| compound | symmetry | method | optical absorption per unit volume of a small spherical particle in water between 400 and 700 nm [μm²/μm³] | optical absorption per unit volume of a small spherical particle in water between 700 and 1350 nm [μm²/μm³] |
|---|---|---|---|---|
| BaIrB | Cmce, orthorhombic | r²SCAN | 16 | 6.1 |